Ba3CaPdO6 [R-3c, No. 167] was studied in r2SCAN, where its energy above hull equals 0.0 meV/atom, its cohesive energy equals 5.12 eV/atom and its density equals 6.13 g/cm³.
K2TaBr6 [Fm-3m, No. 225] ((001) biaxial strain, ε = -0.75%) was studied in PBEsol, where its volume equals 30.4 Å³/atom.
Within r2SCAN, Ti5Si3C [P6_3/mcm, No. 193] is found to have a superconducting temperature at other mu star (0.10) of 4.5 K and a superconducting temperature at other mu star (0.16) of 1.9 K.
Within r2SCAN+rVV10, C10H10CuN2O4 [P-1, No. 2] is found to have a mean Bader charge (N) of -1.28 e, a mean Bader charge (H) of 0.08 e, a mean Bader charge (Cu) of 1.19 e, a mean Bader charge (C) of 0.55 e and a mean Bader charge (O) of -1.22 e.
Within r2SCAN, Mn3Fe2Pd2 [R3m, No. 160] (lattice fixed to that of Mn3Fe2Co2) is found to have a density of states within about 0.2 eV of the Fermi level of 1.279 states/eV per atom.
Within r2SCAN, Ti2Nb2C3 [R-3m, No. 166] is found to have a formation energy of -0.83 eV/atom.
Pd7P3 [R-3, No. 148] was studied in r2SCAN, where its field gradient Vzz (P) equals 2.02 ×10²¹ V/m² and its field gradient's asymmetry (P) equals 0.70.
TlHoSe2 [R-3m, No. 166] was studied in r2SCAN+rVV10, where its mean Bader basin volume (Tl) equals 30.2 Å³, its mean Bader basin volume (Ho) equals 16.0 Å³ and its mean Bader basin volume (Se) equals 33.1 Å³.